DFT results

Compound & Symmetry & Theory & Result \\
\hline
C12H8Cl2CoN4 & Fdd2 & r²SCAN+rVV10 & mean Bader basin volume (Co) 9.9 Å³; mean Bader basin volume (C) 10.3 Å³; mean Bader basin volume (N) 17.4 Å³; mean Bader basin volume (H) 5.9 Å³; mean Bader basin volume (Cl) 28.6 Å³ \\
U2Re2C3 & C2/m & DFT (r2SCAN) & mean Bader basin volume (U) 17.9 Å³; mean Bader basin volume (Re) 15.7 Å³; mean Bader basin volume (C) 10.1 Å³ \\
CaReO3 & Imm2 & DFT (r2SCAN) & mean Bader basin volume (Ca) 12.5 Å³; mean Bader basin volume (Re) 16.0 Å³; mean Bader basin volume (O) 16.7 Å³ \\
Ta6MoIr & I4/mmm & DFT (r2SCAN) & mean Bader basin volume (Ta) 16.3 Å³; mean Bader basin volume (Mo) 17.2 Å³; mean Bader basin volume (Ir) 22.0 Å³ \\
Y4AgSeS2 & P2/m & DFT (r2SCAN) & mean Bader basin volume (Ag) 33.3 Å³; mean Bader basin volume (Y) 16.0 Å³; mean Bader basin volume (Se) 31.5 Å³; mean Bader basin volume (S) 27.7 Å³ \\
LaAg2F8 & I422 & DFT (r2SCAN) & mean Bader basin volume (Ag) 15.1 Å³; mean Bader basin volume (La) 17.8 Å³; mean Bader basin volume (F) 15.2 Å³ \\
BaCuGe & P2_13 & DFT (r2SCAN) & mean Bader basin volume (Ba) 28.2 Å³; mean Bader basin volume (Cu) 19.9 Å³; mean Bader basin volume (Ge) 27.4 Å³ \\
LaBO3 & Cmcm & DFT (r2SCAN) & mean Bader basin volume (La) 18.2 Å³; mean Bader basin volume (B) 1.2 Å³; mean Bader basin volume (O) 14.5 Å³ \\
TiPd9Te2 & P4/mmm & DFT (r2SCAN) & mean Bader basin volume (Ti) 9.5 Å³; mean Bader basin volume (Pd) 16.2 Å³; mean Bader basin volume (Te) 19.8 Å³ \\
Fe4Rh3Pt & Pmma & DFT (r2SCAN) & mean Bader basin volume (Fe) 10.2 Å³; mean Bader basin volume (Rh) 16.4 Å³; mean Bader basin volume (Pt) 18.6 Å³ \\
CsRbIrF6 & P312 & DFT (r2SCAN) & mean Bader basin volume (Cs) 38.3 Å³; mean Bader basin volume (Rb) 26.2 Å³; mean Bader basin volume (Ir) 12.4 Å³; mean Bader basin volume (F) 17.0 Å³ \\
Sc5MgAs6 & C2/m & DFT (r2SCAN) & mean Bader basin volume (Sc) 11.1 Å³; mean Bader basin volume (Mg) 6.1 Å³; mean Bader basin volume (As) 31.0 Å³ \\
BaAsS2 & C2 & r²SCAN+rVV10 & mean Bader basin volume (Ba) 27.8 Å³; mean Bader basin volume (As) 24.2 Å³; mean Bader basin volume (S) 29.3 Å³ \\
Hf2Ti4Ga3N3 & C2/c & DFT (r2SCAN) & mean Bader basin volume (Hf) 13.9 Å³; mean Bader basin volume (Ti) 9.7 Å³; mean Bader basin volume (Ga) 20.7 Å³; mean Bader basin volume (N) 11.5 Å³ \\
YHfAg6 & Pmm2 & DFT (r2SCAN) & mean Bader basin volume (Y) 14.9 Å³; mean Bader basin volume (Hf) 15.0 Å³; mean Bader basin volume (Ag) 20.3 Å³ \\
La8GaAl2 & C2/m & DFT (r2SCAN) & mean Bader basin volume (La) 30.1 Å³; mean Bader basin volume (Ga) 34.4 Å³; mean Bader basin volume (Al) 35.2 Å³ \\
Sc5Mg4Cu & P4/mmm & DFT (r2SCAN) & mean Bader basin volume (Sc) 17.0 Å³; mean Bader basin volume (Mg) 26.3 Å³; mean Bader basin volume (Cu) 29.2 Å³ \\
Ti3Ir2Cu & Cmmm & DFT (r2SCAN) & mean Bader basin volume (Ti) 9.4 Å³; mean Bader basin volume (Ir) 21.9 Å³; mean Bader basin volume (Cu) 15.6 Å³ \\
BiGaAl2Se6 & C2/c & r²SCAN+rVV10 & mean Bader basin volume (Bi) 25.4 Å³; mean Bader basin volume (Ga) 14.8 Å³; mean Bader basin volume (Al) 6.3 Å³; mean Bader basin volume (Se) 38.0 Å³ \\
NiRhIr6 & P4/mmm & DFT (r2SCAN) & mean Bader basin volume (Ni) 9.5 Å³; mean Bader basin volume (Rh) 12.5 Å³; mean Bader basin volume (Ir) 14.7 Å³ \\
Sc3NiSi3 & C2/m & DFT (r2SCAN) & mean Bader basin volume (Sc) 11.4 Å³; mean Bader basin volume (Ni) 15.7 Å³; mean Bader basin volume (Si) 22.3 Å³ \\
V4O5(PO4)2 & P1 & r²SCAN+U & mean Bader basin volume (V) 7.2 Å³; mean Bader basin volume (P) 2.8 Å³; mean Bader basin volume (O) 12.8 Å³ \\
Zr4Ru3Zn & Pmmm & DFT (r2SCAN) & mean Bader basin volume (Zr) 13.8 Å³; mean Bader basin volume (Ru) 22.5 Å³; mean Bader basin volume (Zn) 18.1 Å³ \\
Ca3Ni2Sn2 & Pbcm & DFT (r2SCAN) & mean Bader basin volume (Ca) 15.2 Å³; mean Bader basin volume (Ni) 21.6 Å³; mean Bader basin volume (Sn) 37.0 Å³ \\